TaIrGa [P-62m, #189] by r²SCAN → real permittivity ε′ at 633 nm 21, Im(ε) at 633 nm 21
strontium nickel tungstate [C2/m, #12] by r²SCAN+U → hole band mass in a direction inclined at 18° to [100] 2.0 mₑ, hole effective mass along b 5.7 mₑ, hole effective mass mh* at 18° from the (001) normal 6.3 mₑ
largely disordered Hf3Pd on a-ZrO2, interfacial oxygen 7 nm⁻² by r²SCAN with HSE06 band edges (remark: a learned potential made the glass; doubtful) → barrier height ΦBp 4.372 eV
Mg3Te2Se [Cc, #9] by an independent-particle absorption spectrum (r²SCAN, shifted to G0W0's gap) → calculated energy of the absorption threshold above the fundamental gap 0.08 eV
lanthanum platinum borocarbide [I4/mmm, #139] by r²SCAN → electric field gradient (EFG) Vzz at lanthanum nuclei 4.60 ×10²¹ V/m², EFG asymmetry (La) 0.00, magnitude of e²qQ/h at the La site 22.9 MHz, max. NQR freq. (La) 4.91 MHz, EFG asymmetry (B) 0.00
FrPaAs2 [R-3m, #166] by r²SCAN+rVV10 → ab-plane effective electron mass 9.6 mₑ, electron effective mass me* along the c direction 4.1 mₑ
Al3B2N5 [R3m, #160] by PBE0+SOC → calculated electronic band gap 5.0 eV
Sr2RhIr3Sb4 [P-4m2, #115] by r²SCAN → volume scaling exponent of the magnetic moment 4.41, hydrostatic bulk modulus 114 GPa
BaHfxSn1−xO3 (x = 0.25)/LaxBi1−xYO3 (x = 0.5) heterostructure, coherently strained to (001)-oriented BaHf0.25Sn0.75O3 by a dielectric-dependent hybrid + SOC → valence band offset Ev(first layer) − Ev(second layer) -1.623 eV, calculated Eg(first layer) 4.521 eV, calculated Eg(second layer) 4.038 eV
Cs2KCo3Se6 [C2/m, #12], +1.2% equibiaxial strain in (100) by r²SCAN (remark: without LO-TO splitting) → maximum zone-center phonon frequency (no LO-TO splitting) 267 1/cm
LiAg2NbSe3S [Cm, #8] by GGA-PBEsol → total (electronic + ionic) dielectric constant 6
MgZnHg2SeTe3 [Pmm2, #25] by r²SCAN-L → cell volume per atom 32 A^3/atom
CaPd2GaSi [P4/nmm, #129] by r²SCAN → resistivity–mean free path product along the worst axis 15.7 ×10⁻¹⁶ Ω m²
Ca2ZnAsP [Cmc2_1, #36] by r²SCAN → electron effective mass me* along the a direction 0.15 mₑ, electron effective mass me* along the c direction 0.96 mₑ, me*[010] 1.3 mₑ
BaCuSn2 [Cmcm], (010) surface, ending in half a plane of Ba over Sn by r²SCAN → WF 2.3 eV
CaHfN2 [R-3m, #166] by r²SCAN → G-modulus 141 GPa, modulus of elasticity 337 GPa, Poisson ratio (ν) 0.19, mass density 7.88 g/cm^3, hydrostatic bulk modulus 181 GPa, AU 0.07
LaGaAsBi [C2221] by r²SCAN → cell volume per atom 27 A^3/atom
half-Heusler TiPtSn(100) surface, TiSn-terminated, with Pt beneath, from the bulk band edges by r²SCAN → surface electron affinity χ 3.6 eV
Ca2Rh3Ir [R-3m] by HSE → calculated electronic band gap 0.0 eV
Ti3VO8 [C222, #21] by r²SCAN+U → G-modulus 52 GPa
NbFeSb(100)/NiO(100) heterojunction by r²SCAN+rVV10 with HSE06 band edges → valence band offset Ev(film) − Ev(substrate) 1.24 eV, conduction band offset Ec(film) − Ec(substrate) -2.13 eV
Hf3MnCo2 [P4/mmm, #123] by r²SCAN → dip position in the reflection spectrum 670 nm, dip reflectance 45 %
MnIr5Al6 [Cmmm, #65] by r²SCAN → density of electronic states at εF 0.19 per eV per atom
C14H20CuN10O8 [P-1, #2] by r²SCAN+rVV10 → hole band mass in a direction inclined at 3° to [100] 5.2 mₑ, effective mass of holes at 14° to the c-axis 44 mₑ
Y2Zn2In [P4/mbm, #127] by vdW-DF-cx (remark: doubtful: it includes the strain energy of another functional's geometry) → heat of formation -0.5 eV/atom
Pmc21 AlGaN2(100) [wurtzite (11-20)] on Pmc21 AlInN2(010) [wurtzite (10-10)] by r²SCAN+rVV10 → ideal work of separation 1.90 J m-2, minimum distance across the interface d_min 1.60 Å, interfacial dipole -0.04 eV
P4/mmm Ca3BN3(110) on Pnma SrCaSn(001) by r²SCAN+rVV10 → ideal work of separation 1.21 J m-2, minimum distance across the interface d_min 2.46 Å, interfacial dipole -0.878 eV
CrRh2Te4 [C2/m, #12] by GGA-PBEsol → current-weighted electron mean free path at 300 K 3.7 nm, absolute spin polarisation of the current 0.0 %
CdBeSe2 [Pna2_1, #33] by r²SCAN → electric field gradient (EFG) Vzz at cadmium nuclei 2.02 ×10²¹ V/m², EFG asymmetry (Cd) 0.55, electric field gradient (EFG) Vzz at beryllium nuclei 0.031 ×10²¹ V/m², EFG asymmetry (Be) 0.10, magnitude of e²qQ/h at the Be site 0.040 MHz, max. NQR freq. (Be) 0.020 MHz
lutetium molybdate [C2/c, #15] by r²SCAN → root-mean-square displacement of Lu along one axis at 298 K 0.073 Å, root-mean-square displacement of Mo along one axis at 298 K 0.078 Å, root-mean-square displacement of O along one axis at 298 K 0.098 Å
Pb2Sn2MgSe5 [R3m, #160] by PET-OMat-S (machine-learned potential) → heat of formation -0.6 eV/atom
Bi2OSe2 [C2/m, #12] by MACE-MPA-0+D3(BJ) (machine-learned potential) → heat of formation -0.8 eV/atom